First-principles data

GGA-PBEsol predicts that Y2SiSe (No. 123) has a mean atomic volume of 23 Å³ per atom.